Calculated properties

InCrO$_3$ (#148) / mBEEF / total magnetic moment: 3.0 μB/formula unit
Ca$_4$MnO$_6$ (#167) / PBE+U / net magnetisation: 0.00 μB per formula unit
AuCu3-type ScIn3 (Pm-3m) / r²SCAN+rVV10 / net moment per formula unit: 0.00 μB
Lu$_5$Pd$_4$Pt$_5$ZnSn$_4$ (#82) / DFT-r2SCAN / magnetic moment: 0.00 μB/formula unit
AgTaS$_3$ (#62) / DFT-r2SCAN / net magnetic moment: 0.00 μB per formula unit
AlCrNi$_2$C (#123) / DFT-PBEsol (remark: another spin order may be lower) / M$_{tot}$ per f.u.: 0.63 Bohr magnetons
Ba2PtH4 (I4/mmm) / DFT-r2SCAN / magnetic moment per formula unit: 0.00 μB
YNb$_2$O$_5$N (#62) / DFT-r2SCAN / total spin moment: 0.00 μB/formula unit
ScGa$_5$As (#63) / DFT-r2SCAN / net moment per formula unit: 0.00 μB
Mn$_3$B$_4$ (#71) / optB86b-vdW / net magnetic moment: 2.08 μB/formula unit
HfNi$_{15}$Sb$_4$ (#123) / DFT-r2SCAN / net magnetic moment: 0.95 μB per formula unit
Lu$_3$Al$_5$O$_{12}$ garnet / DFT-HSE06 / net moment per formula unit: 0.00 μB
Mg$_7$MnO$_8$ (#123) / LDA+U (remark: another spin order may be lower) / magnetic moment per formula unit: 5.00 μB
K2Be5H12 (C2) / DFT-r2SCAN / magnetic moment: 0.00 μB per formula unit
SrLaSi$_2$ (#38) / DFT-r2SCAN / total spin moment per formula unit: 0.61 μB
Cs$_2$CrU$_2$S$_6$ (#12) / r²SCAN+rVV10 / total spin moment per formula unit: 8.00 μB
Bi$_3$O$_4$I (#33) / r²SCAN+rVV10 / total magnetic moment per formula unit: 0.00 μB
double perovskite La$_2$FeCoO$_6$ (#148) / PBEsol+SOC / total spin moment per formula unit: 4.99 μB
Co$_5$SiP$_2$ (#143) / r²SCAN+rVV10 (remark: the magnetic order is undecided) / magnetic moment: 0.47 μB per formula unit
Mn2VAl (P4/mmm) / DFT-r2SCAN / total spin moment: 4.0 μB per formula unit
GdPuBr$_6$ (#5) / r²SCAN+rVV10 / magnetic moment per formula unit: 2.0 μB
LiCoRhF$_6$ (#102) / r²SCAN+U / total magnetic moment: 0.00 μB/formula unit
calcium metagermanate wollastonite (#2) / DFT-HSE06 / total spin moment: 0.00 μB per formula unit
NiFe3O5F (P21/c) / r²SCAN+U / net moment: 0.00 μB/formula unit
PaFeCsN3 (P2_1/m, no. 11) / DFT-r2SCAN / magnetic moment: 0.00 μB/formula unit
CoAl$_2$F$_9$ (#63) / PBE+U / total magnetic moment: 0.00 μB/formula unit
NbBO4 (I41/a) / DFT-r2SCAN / total spin moment: 0.00 μB/formula unit
TiCoZnAl (#216) / DFT-r2SCAN / magnetic moment: 0.00 μB per formula unit
Ti3Re4Si (Im-3m) / DFT-r2SCAN / magnetic moment per formula unit: 0.00 μB
LaAl3C3 (P63/mmc) / DFT-r2SCAN / magnetic moment: 0.00 μB per formula unit
BeP2O6 (P6/mcc) / r²SCAN+rVV10 / magnetic moment: 0.00 μB per formula unit
InSiAsO6 (P-31c) / DFT-HSE06 / magnetic moment: 0.00 μB/formula unit